Calculations on Nd3Ga3Ge2O10S3 [P-62c] with GGA-PBE yield a cell volume of 663.6 Å³ and a number of formula units Z of 2.
Calculations on monoclinic AgCuS$_{2}$ [P2$_{1}$/c] with GGA-PBE yield a cell volume of 157.8 Å³ and a number of formula units Z of 2.
Calculations on orpiment (As2S3) [P21/c] with HSEsol yield a cell volume of 472.0 Å³ and a number of formula units Z of 4.
With vdW-DF-cx, we obtain for Y4P2Cl3 [P-3m1] a cell volume (9 atoms) of 210.1 Å³.
With r²SCAN, we obtain for rhombohedral V$_{2}$ReRh$_{9}$ [R3m] a cell volume (hexagonal axes, Z = 3) of 488.9 Å³ and a volume per atom of 13.58 Å³.
Calculations on β-quartz GeO2 [P6222] with CHGNet 0.3.0 (machine-learned potential) yield a cell volume of 151.4 Å³ and a number of atoms in the cell of 9.
With r²SCAN+rVV10, we obtain for rock salt yttrium monosulfide a cell volume (8 atoms) of 167.1 Å³.
Calculations on monoclinic zinc metavanadate [C2/m] with GGA-PBE yield a cell volume of 242.1 Å³ and a number of formula units Z of 2.
With r²SCAN, we obtain for trigonal SrSiTeO$_{6}$ [P$\bar{3}$1c] a cell volume of 230.9 Å³, a number of atoms in the cell of 18 and a volume per atom of 12.83 Å³.
With r²SCAN+U, we obtain for Mn2Si3O8 [P-4] a cell volume of 533.9 Å³ and a number of formula units Z of 3.
With r²SCAN, we obtain for triclinic Na$_{2}$Pd(SeO$_{4}$)$_{2}$ [P$\bar{1}$] a cell volume (13 atoms) of 193.7 Å³ and a volume per atom of 14.90 Å³.
With r²SCAN, we obtain for tetragonal Sc$_{2}$HfAg [P4/mmm] a cell volume (Z = 1) of 86.23 Å³ and a volume per atom of 21.56 Å³.
Calculations on orthorhombic Cs$_{2}$NaGaAs$_{2}$ [Ibam] with GGA-PBE yield a cell volume of 793.0 Å³ and a number of formula units Z of 4.
With r²SCAN, we obtain for ScCoRhSn [Pmmm] a cell volume of 63.64 Å³ and a number of formula units Z of 1.
With LDA, we obtain for UCoGa5 [P4/mmm] a cell volume of 112.0 Å³ and a number of atoms in the cell of 7.
With r²SCAN+rVV10, we obtain for α-calcium tetraborate a cell volume (Z = 8) of 931.2 Å³.
With r²SCAN, we obtain for orthorhombic Yb$_{2}$Cu$_{2}$O$_{5}$ [Pna2$_{1}$] a cell volume (Z = 4) of 453.2 Å³.
With HSEsol, we obtain for monoclinic Ca$_{5}$Mg [C2/m] (remark: doubtful: it relaxed to a cell whose proportions differ from the given one's by over 8%) a cell volume (12 atoms) of 469.0 Å³.
Calculations on trigonal PtAu$_{3}$Bi$_{2}$Sn$_{2}$ [P3m1] with GGA-PBE yield a cell volume of 196.5 Å³ and a number of atoms in the cell of 8.
Calculations on monoclinic Lu$_{4}$Pt$_{4}$AlGa [C2/m] with GGA-PBEsol yield a cell volume (20 atoms) of 387.1 Å³.
Calculations on monoclinic Rb$_{3}$NdDy$_{2}$S$_{6}$ [C2/m] with r²SCAN+rVV10 yield a cell volume (Z = 2) of 661.9 Å³ and a volume per atom of 27.58 Å³.
With r²SCAN, we obtain for tetragonal TaPb$_{2}$CGe$_{2}$ [I$\bar{4}$m2] a cell volume (12 atoms) of 276.1 Å³.
Calculations on monoclinic NaLi$_{3}$Mn$_{2}$Br$_{4}$Cl$_{4}$ [Pm] with r²SCAN yield a cell volume of 320.3 Å³ and a number of atoms in the cell of 14.
With HSE, we obtain for tetragonal Cd$_{2}$Hg$_{2}$ZnSe$_{5}$ [I$\bar{4}$m2] a cell volume (20 atoms) of 558.9 Å³.